First-principles data

- zinc lead tin oxide (ZnPbSn2O6) (Cm, no. 8): PBE0@PBE theoretical bandgap energy 3.76 eV
- lithium manganese iron oxide (Li3MnFe4O8) (P1, no. 1): r²SCAN+U magnetic moment 0.25 μ_B/atom
- TiRhIrAl (P4mm): MACE-MPA-0 (machine-learned potential) (remark: doubtful: the cell is unstable against strain in DFT) elastic constant C44 96.66 GPa, Poisson's ratio (Hill) 0.393
- AlH3 (R-3c), +1.5% biaxial strain in the (0001) plane: DFT-PBEsol strain perpendicular to the (0001) plane -0.464 %